TaIr2In (Fm-3m) by RPA@r2SCAN (remark: doubtful: it includes the strain energy of another functional's geometry) -> formation energy from the elements -0.28 eV/atom
BaIrNiCu (R3m) by HSE06 -> computed band gap Eg 0.00 eV
C21H15N3O (P-1) by r2SCAN+rVV10 -> zz component of the O electric-field-gradient tensor in its principal axis system 17.2 ×10²¹ V/m², η of the EFG at O 0.71, size of the O NMR quadrupolar coupling CQ 10.6 MHz, highest-frequency O NQR line 2.95 MHz
MoIn4 (Im-3m) by r2SCAN+rVV10, from the Fermi surface -> direction-averaged plasma frequency 1.21 eV
SrPtGa3 (Cmcm) by r2SCAN -> 4d-projected local density of states at the Fermi level per eV per strontium atom 0.25, 5d-projected local density of states at the Fermi level per eV per platinum atom 0.19, 4s-projected local density of states at the Fermi level per eV per gallium atom 0.034, 4p-projected local density of states at the Fermi level per eV per gallium atom 0.22
θ-Al2O3 (C2/m), F on O's site next to N on O's site by HSE06 -> defect magnetic moment μ in the q = +2 state 0 μB, defect magnetic moment μ in the q = +1 state 1 μB, defect magnetic moment μ in the q = 0 state 0 μB, defect magnetic moment μ in the q = -2 state 0 μB
monoclinic ZrSe3 (001) covered by cubic BAs (110) by r2SCAN+rVV10 -> work of separation W_sep 0.27 J m-2, minimum distance across the interface d_min 3.48 Å, interfacial dipole energy -0.05 eV
Sr4AlGe3 (Pmm2) by r2SCAN -> zz component of the Al electric-field-gradient tensor in its principal axis system -0.66 ×10²¹ V/m², η of the EFG at Al 0.83, size of the Al NMR quadrupolar coupling CQ 2.35 MHz, highest-frequency Al NQR line 0.640 MHz
BaNb4O11 (P6_322) by r2SCAN -> dominant Raman mode frequency 126 cm⁻¹, strongest Raman peak area as % of total spectral area 29, scattering efficiency of the strongest Raman line 570 ×10⁻⁹ per cm per sr, Raman efficiency (total) 2000 ×10⁻⁹ per cm per sr, average electronic dielectric constant 5.72
VCrNi8 (P4/m) by MACE-MPA-0 (machine-learned potential) -> lowest zone-center optical phonon frequency (negative if imaginary) 145.9 cm⁻¹
1T-ZrS2, point defect Cl_S, in the growth that favours it most by r2SCAN+rVV10 with HSE06 band edges (remark: further charges may be stable) -> formation energy at the VBM for charge state +1 -1.24 eV, formation energy at the VBM for charge state 0 0.41 eV
Sr2NBr (R-3m), (10-11) face, half a layer of Br termination above Sr, from the bulk band edges by HSE06 -> surface electron affinity χ 1.04 eV
Hf2MoO6 (P-1) by r2SCAN+U shifted to the HSE06 gap -> computed onset–gap separation (E_onset − E_gap) 0.03 eV, ideal PCE at 0.5 μm absorber thickness (direct transitions only) 21.0 %
Li2BaIr (Cmcm), (041) face by r2SCAN+rVV10 -> surface energy 0.47 J m-2
Zr2Co3Al (R-3m) by r2SCAN -> formation energy from the elements -0.33 eV/atom
GaPSe4 (P-42c) by r2SCAN+rVV10 shifted to the HSE06 gap -> refractive index in the long-wavelength limit 2.49, ε_inf 6.20, refractive index at 589 nm 2.67, long-wavelength Δn 0.083, Δn(589 nm) 0.075, direct absorption edge (α = 1 μm⁻¹) 2.91 eV
cubic RuSe2 (100)/hexagonal InN (11-20) by r2SCAN+rVV10 with HSE06 band edges -> valence-band offset (RuSe2 minus InN) 0.306 eV, conduction-band offset (RuSe2 minus InN) 0.848 eV
amorphous Sn60In20W20 oxide by r2SCAN+rVV10 (remark: a learned potential made the glass) -> harmonic cV at 100 K 0.151 J g⁻¹ K⁻¹, harmonic cV at 150 K 0.223 J g⁻¹ K⁻¹, harmonic cV at 200 K 0.278 J g⁻¹ K⁻¹, harmonic cV at 250 K 0.321 J g⁻¹ K⁻¹, harmonic cV at 300 K 0.352 J g⁻¹ K⁻¹, harmonic cV at 400 K 0.393 J g⁻¹ K⁻¹
hexagonal LaZn5 (10-10)/cubic CsPbBr3 (100) interface by r2SCAN+rVV10 with HSE06 band edges (remark: this method failed a lab check: a barrier's change between two metals on one substrate) -> ΦBp 0.78 eV
SmAg(C2O4)(SO4)·2H2O (P21/c) by HSE06 (remark: 4f levels left out) -> computed lowest direct bandgap 4.30 eV
Hg4SrBiAs (R-3m), 2 + 2 superlattice by PBEsol -> computed band gap Eg 0.00 eV
ganomalite (Ca5Pb9MnSi9O33) by r2SCAN+U -> conduction-band effective mass 18.00 m0
olivine-type Ca2SiS4, point defect Si_i by r2SCAN with HSE06 band edges -> transition level ε(−1/0) measured from the VBM 2.85 eV, transition level ε(−1/0) measured down from the CBM 1.40 eV, transition level ε(−2/−1) measured from the VBM 3.60 eV, transition level ε(−2/−1) measured down from the CBM 0.65 eV
WTiMo2S8 (Pmm2), neutral Mo vacancy (site 1 of 2), 24-atom cell, from the pure elements by r2SCAN+D3(BJ) -> E_f 6.93 eV